DFT results

[PBEsol] TiMo11 in Cmmm, No. 65: conventional cell volume = 367.1 Å³, number of atoms in the cell = 24